First-principles data

At the PBEsol level, tetragonal potassium gold carbide (KAuC2) (space group No. 131) shows an atomic volume of 24.4 Å³ per atom.
At the r2SCAN+rVV10 level, triclinic C7H12Ag3N3O6S (space group No. 2) shows an electron effective mass m_n* (density of states) of 5.9 m_e, an electron effective density of states (Nc) at 300 K of 3.6e+20 cm⁻³, an energy separation to the next conduction band of 0.03 eV, a hole effective mass of 2.9 m_e, a density of states effective mass of holes of 3.7 m_e and a N_v at 300 K of 1.8e+20 cm⁻³.